Calculated properties

At the DD-RSH-CAM level, the fluorine vacancy in rhombohedral LiAsF₆ (space group #148) shows a charge-state transition level (+/0) referenced to the VBM of 8.49 eV, a charge-state transition level (+/0) under the CBM of 5.06 eV, a charge-state transition level (0/−) referenced to the VBM of 9.46 eV and a charge-state transition level (0/−) under the CBM of 4.09 eV.
At the r²SCAN level, monoclinic AlZn₂Ag₂ (space group #15) shows a ratio of absorption cross-section to particle volume for a small sphere suspended in water at wavelengths of 400 to 700 nm of 9.4 μm²/μm³ and a ratio of absorption cross-section to particle volume for a small sphere suspended in water at wavelengths of 700 to 1350 nm of 5.3 μm²/μm³.
At the r2SCAN+rVV10 shifted to the HSE06 gap level, monoclinic C₄H₁₂Cu₂F₄N₂O₄ (space group #15) shows a direct absorption onset at α = 1 μm⁻¹ of 4.25 eV, a calculated absorption threshold measured from the band-gap energy of 0.05 eV, a direct absorption onset at α = 10 μm⁻¹ of 6.97 eV, a direct contribution to the absorption coefficient at 589 nm of 0.00 per μm and a theoretical maximum power conversion efficiency of a 0.5 μm thick solar cell from direct absorption of 0.0 %.
According to HSE06, Ca4ZrO6 (space group R-3c) has a lattice thermal conductivity along the most conductive direction at room temperature from the Boltzmann transport equation with HSE06 of 2.94 W/(m·K).
According to r2SCAN+U, Mn5VO8 (space group P-1) (remark: without scattering by spins) has a κph,a (300 K, r2SCAN+U BTE) of 3.46 W/(m·K), a lattice thermal conductivity along the b axis at room temperature (BTE, r2SCAN+U) of 4.02 W/(m·K), a κL along c at room temperature (r2SCAN+U, phonon BTE) of 3.87 W/(m·K), a phonon thermal conductivity κph in the direction where it is highest, from the Boltzmann equation with r2SCAN+U at room temperature of 4.04 W/(m·K) and an orientation-averaged κph at room temperature with all elements monoisotopic (Boltzmann transport, r2SCAN with a Hubbard U correction) of 3.78 W/(m·K).
As measured, unstrained VN (NaCl type, Fm-3m) has a band gap of 0 eV (a metal, no gap). At the r²SCAN level, VN (space group I4/mmm) (on the lattice of FeN) shows a calculated bandgap energy of 0.00 eV.
At the HSE06 level, rhombohedral W₂MgN₄ (space group #166) shows a calculated minimum vertical gap between the valence and conduction bands of 2.45 eV.
At the r²SCAN level, monoclinic Ti₈C₂N₃ (space group #12) shows a bulk modulus of 192 GPa.
According to WC, trigonal Ti₃Zr₃CN₂ (space group #157) (1 + 1 superlattice) (remark: doubtful) has a total magnetic moment per atom of 0.08 Bohr magnetons per atom.
At the MS2 level, In3GaP3As (space group P3m1) shows a calculated bandgap energy of 0.44 eV.
At the r²SCAN level, HfCuGa (space group P-6m2) shows a plasma energy of 2.89 eV, an rms electron group velocity at EF of 5.08 ×10⁵ m/s, a resistivity–mean free path product (ρλ) of 31.9 ×10⁻¹⁶ Ω m², a minimum unscreened plasma frequency of 2.05 eV, a maximum plasma frequency of 3.22 eV and a resistivity × MFP along the best axis of 26.4 ×10⁻¹⁶ Ω m².
At the r²SCAN level, monoclinic ZnCoZr₃ (space group #12) shows a ratio of absorption cross-section to particle volume for a small sphere suspended in water at wavelengths of 400 to 700 nm of 16 μm²/μm³ and a ratio of absorption cross-section to particle volume for a small sphere suspended in water at wavelengths of 700 to 1350 nm of 4.0 μm²/μm³.